DFT results

PBEsol predicts that L10 titanium aluminide has a minimum optical phonon frequency ω$_{min}$ at the Γ point (imaginary modes negative) of 270.4 cm⁻¹, a phonon resistivity ρ$_{ph}$ perpendicular to c at room temperature of 16.73 μΩ·cm, a phonon-limited resistivity along the c axis at room temperature of 31.45 μΩ·cm, an electron-phonon coupling constant λ of 0.439 and a 300 K electron mean free path of 5.098 nm. Experiment gives TiAl (phase not stated) a resistivity of 48.5 μΩ cm (fused sample).